Computed values

[HSE06] triclinic yttrium aluminum oxide (Y4Al4O11) [No. 1], O vacancy, site 1a: 0.22 0.84 0.71 (remark: The perfect crystal gains by a distortion that a defect or a carrier set off in another calculation, so it is probably unstable at 0 K, and these numbers are for the undistorted form): (0/+1) CTL above the VBM = 0.42 eV, donor ionization energy (0/+1) = 2.35 eV, acceptor ionization energy (-1/0) = 2.15 eV, (-1/0) CTL below the CBM = 0.62 eV, (-2/-1) CTL above the VBM = 2.45 eV, (-2/-1) CTL below the CBM = 0.32 eV
[r2SCAN + SOC] trigonal barium magnesium copper phosphide (Ba3Mg2Cu2P4) [No. 164], conduction electrons (remark: The undoped crystal's own electrons and holes change the coefficient by 10 μV/K or more up to 10¹⁸ per cm³ at 300 K, up to 10¹⁹ at 600 K and up to 10²⁰ at 900 K, and the second set's often at heavier doping and lower temperature too. Those values, of which some even have their sign reversed, hang on the gap, and on giving electrons and holes the same relaxation time. r2SCAN usually makes a gap too narrow. HSE06 gives these bands a gap of 0.72 eV): peak relaxation-time-normalized power factor at 600 K with S at least 100 μV K⁻¹ in absolute value = 22 ×10¹⁰ W/(m K² s)
[r2SCAN] triclinic intermetallic Pd7PtCu4 [No. 2]: partial DOS of Pd 4d states at EF per eV and Pd atom = 1.23, partial DOS of Pt 5d states at EF per eV and Pt atom = 1.72, partial DOS of Cu 3d states at EF per eV and Cu atom = 0.40
[r2SCAN] orthorhombic In2 S4 Te1 [No. 51]: net spin moment = 0.00 μB/atom
[r2SCAN with HSE06 band edges] natrotantite (Na2Ta4O11), O vacancy, on the 36f position with (x, y, z) = (0.03, 0.28, 0.53) (remark: further charges may be stable): (+1/+2) CTL above the VBM = 4.12 eV, (+1/+2) CTL below the CBM = 0.89 eV, (0/+1) CTL above the VBM = 4.38 eV, donor ionization energy (0/+1) = 0.64 eV
[r2SCAN+U] orthorhombic mercury nickel fluoride (HgNiF2) [No. 43]: convex hull distance ΔE_hull = 256 meV atom⁻¹, calculated density = 7.47 g/cm³, SOC-corrected formation energy = -1.460 eV per atom
[r2SCAN+rVV10] (NH4)2PtCl6 [Fm-3m]: CBM effective mass = 0.65 mₑ
[r2SCAN] ZrAs8O18 [C2/c]: Vzz at the Zr nucleus = -5.35 ×10²¹ V/m², electric field gradient asymmetry η at the zirconium nucleus = 0.11, magnitude of the Zr quadrupole coupling constant = 22.8 MHz, highest ν_NQR(Zr) = 6.81 MHz
[r2SCAN] CrMnFeAs [F-43m]: As 4s PDOS per atom integrated over occupied states = 1.6, DOS-weighted average of E − EF over occupied As 4s states = -13.07 eV, As 4p PDOS per atom integrated over occupied states = 3.8, DOS-weighted average of E − EF over occupied As 4p states = -5.64 eV
[r2SCAN+rVV10] rhombohedral thallium barium telluride (Tl2BaTe2) [No. 166]: ΔHf = -1.03 eV per atom
[r2SCAN+rVV10] F-43m ZnS(110) on F-43m AlP(110) (remark: this method missed its lab check): barrier height for electrons going from AlP to ZnS = 0.32 eV
[HSE06] MnCo4Tl2In [Pmmm] (remark: doubtful: the cell isn't fully relaxed): lowest optical-branch frequency at the BZ center (negative for an imaginary mode) = -266.5 cm⁻¹
[r2SCAN] CaPdCuAs2 [I-4m2]: atomic volume = 18.3 Å³ per atom
[r2SCAN] rhombohedral intermetallic Ca2Zn15Al2 [No. 166]: position of the reflectivity dip = 690 nm, reflectance R(λ_dip) = 66 %
[r2SCAN] monoclinic gallium hafnium sulfide (GaHf5S8) [No. 12]: rigidity modulus = 32.9 GPa, E-modulus = 82.6 GPa, Poisson ratio = 0.26, calculated density = 6.80 g/cm³, K = 55.0 GPa, AU = 0.67
[r2SCAN] monoclinic I1 S8 Si2 Tb3 [No. 15], (001)-oriented surface, Si termination above S, from the bulk band edges (remark: 4f levels left out): surface electron affinity χ = 3.94 eV
[r2SCAN] CaAu2GaAl [P4/nmm]: reflectivity (450 nm) = 65 %, reflectivity (550 nm) = 61 %, reflectivity (633 nm) = 64 %, reflectivity (650 nm) = 64 %
[PBEsol] Ca4Sn2S3O5 [Pm], +0.5% biaxial strain in the (001) plane: CBM effective mass = 0.31 mₑ
[r2SCAN+rVV10] TeS2 [R-3m], (0001) surface: valence band maximum below the vacuum level = 6.15 eV
[r2SCAN] W16Mo15Ru [Cm]: net spin moment = 0.00 μB/atom
[r2SCAN] orthorhombic intermetallic Sr3In2Ga9 [No. 71]: real part of the relative permittivity at 633 nm = -3.6, dielectric loss factor ε″ at 633 nm wavelength = 27
[r2SCAN] tetragonal magnesium zirconium titanium nitride (MgZr2TiN) [No. 123]: net spin moment = 0.00 μB/atom
[Tersoff (force field)] Ge3Si [P-4m2], at 4 GPa: atomic volume = 21.0 Å³ per atom
[r2SCAN] hexagonal barium aluminum germanide (BaAlGe) [No. 187] (remark: metallic, and in good metals electrons carry most of the heat): bulk-to-shear modulus ratio = 1.28, longitudinal sound velocity vL = 4.63 km s⁻¹, speed of sound (transverse waves) = 2.86 km s⁻¹, average speed of sound = 3.16 km s⁻¹, Debye temperature TD = 308 K, minimum lattice thermal conductivity = 0.62 W/mK